[HSE06] Al₄CdAs₄S (R3m): theoretical smallest valence-to-conduction band separation at the same k-point = 2.42 eV, theoretical band-gap energy (incl. SOC) = 2.14 eV
[HSE06, corrected for spin-orbit coupling] N₆H₂₄Sb₄S₃O₁₂F₁₂ (P3) (remark: it relaxed far from the starting structure): theoretical smallest valence-to-conduction band separation at the same k-point = 5.54 eV